Computed values

formula & space group & functional & result \\
\hline
rhombohedral PbZrO$_{3}$ & R3m, #160 & HSE12s & unit-cell volume (hexagonal axes, 15 atoms) 217.5 Å³ \\
Sb$_{4}$Te$_{2}$S & R$\bar{3}$m, #166 & r2SCAN+D3(BJ)-ATM & unit cell volume (hexagonal axes) 642.7 Å³; number of atoms in the cell 21 \\
InGaNAs & P3m1, #156 & PBEsol & unit-cell volume (Z = 1) 75.19 Å³; volume per atom 18.80 Å³ \\
MgCd$_{3}$Te$_{4}$ & R3m, #160 & r²SCAN & unit cell volume (hexagonal axes) 837.1 Å³; number of formula units Z 3 \\